DFT results

According to SevenNet-l3i5 (machine-learned potential), IrNiCuAl3 (P4mm) has a volume of 13 Å³ per atom.

According to r2SCAN, KCaCdBr5 (C2/c) has a r2SCAN gap without the coupling of 3.92 eV.